hexagonal CaHg2 (space group P6/mmm, no. 191)
functional: r²SCAN
unit cell volume (3 atoms): 76.65 Å³